yttrium cadmium germanide Y2CdGe2 in No. 127 by anisotropic Eliashberg theory in r2SCAN => superconducting temperature by anisotropic Eliashberg theory in r2SCAN 0.0 K